DFT results

HSE06 predicts that FeCo3Ge (No. 63) (at 6 GPa) has a computed energy gap of 0.00 eV.

r2SCAN + spin-orbit coupling gives ThCo5 (P6/mmm) an orbital moment μL of Th for spins parallel to the c axis of -0.046 μB and a mL(Th) with spins along the a direction of -0.032 μB.

r2SCAN+U+rVV10 predicts that FeVO4 (No. 2) has an E above hull of 6 meV/atom and a crystallographic density Dx of 4.06 g/cm^3. Measurements on FeVO4 (phase not stated) find a density of 3.65 g/cm³ (crystalline phase).

r2SCAN+rVV10 with HSE06 band edges gives the Se_{Cd} defect in Cd3SeS2 (No. 43) (site 16b at 0.01 0.08 0.5) a photoluminescence linewidth at 300 K for recombination of a conduction-band electron with the defect in charge state +1 of 0.41 eV.

r2SCAN gives L12 TaRh3 (Pm-3m) a crystallographic density Dx of 14.10 g/cm^3, a decomposition energy (negative if stable) of -104 meV/atom, an energy of cohesion of 6.72 eV per atom and a DOS at the Fermi level of 0.47 per eV per atom.

r2SCAN+rVV10 with HSE06 band edges predicts that the O_{P} defect in Ca8AsP3I4 (No. 166) (in the growth that favours it most) (remark: further charges may be stable) has a defect formation energy E^f for a mid-gap Fermi level of 0.80 eV.

r2SCAN gives Sn-119 Mossbauer data on SrLaCrSnO6 (No. 7) a Sn isomer shift relative to CaSnO3 or SnO2 of 0.08 mm/s, a Sn Mössbauer ΔEQ of -0.07 mm/s, an electric field gradient (EFG) Vzz at tin nuclei of 0.85 ×10²¹ V/m² and a ηQ(Sn) of 0.50.

r2SCAN gives CaAu4Si2 (No. 65) a width of the photon-energy range with hyperbolic dispersion of 0.00 eV and a mean imaginary part of the interband dielectric function from 800 to 2500 nm of 19.

HSE06 gives Pd2B (No. 140) a computed energy gap of 0.00 eV.

SOGGA predicts that Sr4SbAsBr2 (No. 119) has a formation energy per atom of -1.53 eV per atom.

BLYP gives monoclinic KLuW2O8 (remark: the highest polar mode's) a transverse optical phonon frequency at the Γ point of 873 cm⁻¹.

r2SCAN predicts that BaCu2S2 (Pnma) has a Ba phonon band center of 97 cm⁻¹, a Cu phonon band center of 103 cm⁻¹ and a S phonon band center of 228 cm⁻¹.

PBE0-1/3 gives CsRb3Tl2Ag2Te4 (Pm) (on the lattice of CsRb3Tl2In2Te4) a computed energy gap of 2.91 eV.

HSE06 + spin-orbit coupling predicts that valence-band holes in MgHg2Cd2Se5 (No. 119) has a maximum power factor per unit relaxation time (PF/τ) at 300 K of 5.7 ×10¹⁰ W/(m K² s), a maximum power factor per unit relaxation time (PF/τ) at 600 K of 16 ×10¹⁰ W/(m K² s) and a maximum power factor per unit relaxation time (PF/τ) at 900 K of 27 ×10¹⁰ W/(m K² s).

r2SCAN+rVV10 predicts that C10H8ClMnN3O2 (No. 2) has a conduction-band effective mass at 16° to the b direction of 1.8 m_e, a conduction-band effective mass 19° off the bc-plane normal of 5.0 m_e and a me* (6° from c*) of 20 m_e.

r2SCAN gives HfPdAu (No. 107) a bulk modulus K of 177 GPa.